Simulation summary

DFT-PBEsol run on HfPt2S3Se3, 2D sheet (remark: doubtful) finished: VBM depth below vacuum = 5.5 eV
DFT-r2SCAN run on Fe4SiGe3 in Cm, no spin (remark: doubtful: it includes the strain energy of another functional's geometry) finished: energy difference E − E(FM start) = 362.0 meV per Fe atom
DFT-r2SCAN run on CaAgAs in P-62m, (11-20) surface, ending in half a plane of Ca over Ag finished: work function = 3.1 eV
SevenNet-0 (machine-learned potential) run on Ti3IrO in Cmcm (remark: doubtful: it relaxed to a cell whose proportions differ from the given one's by over 8%) finished: V/N = 14 A^3/atom
r²SCAN+U run on FeSc2PuO8 in Cmmm finished: formation energy = -2.8 eV per atom
DFT-r2SCAN run on orthorhombic GdF3 finished: closest Gd–F contact distance = 2.34 Å
DFT-r2SCAN run on TbPtSn in Pnma finished: ρa(300 K) = 61 uOhm cm, b-axis resistivity at 300 K = 25 uOhm cm, c-axis resistivity at 300 K = 46 uOhm cm
DFT-r2SCAN run on Ra2Cu3O4Cl2 in I4/mmm finished: total spin magnetization with SOC = 0.93 μB per formula unit
r²SCAN+SOC run on CaCu2Ge2 in I4/mmm, p-type transport (remark: The undoped crystal's own electrons and holes change the coefficient by 10 μV/K or more up to 10²¹ per cm³ at 300 K, up to 10²¹ at 600 K and up to 10²¹ at 900 K, and the second set's often at heavier doping and lower temperature too. Those values hang on the overlap, and on giving electrons and holes the same relaxation time. r2SCAN can close a real gap) finished: S at carrier concentration 1e+18 cm⁻³ and T = 600 K = 4 μV/K, S at carrier concentration 1e+19 cm⁻³ and T = 600 K = 4 μV/K, S at carrier concentration 1e+20 cm⁻³ and T = 600 K = 4 μV/K, S at carrier concentration 1e+21 cm⁻³ and T = 600 K = 3 μV/K
DFT-r2SCAN run on Ta14MoW in Cmmm finished: density of states within about 0.4 eV of the Fermi energy = 1.160 states/eV per atom, formation energy referenced to the Cmmm phases of Ta7Mo and Ta7W = 0.182 meV/atom
optPBE-vdW run on LiGe2P3 in Cc finished: formation energy = -0.2 eV per atom
vdW-DF2 run on NiPtAl2 in P4/mmm finished: density of states within about 0.2 eV of the Fermi energy = 0.430 states/eV per atom, average Fermi velocity = 6.667 10⁵ m/s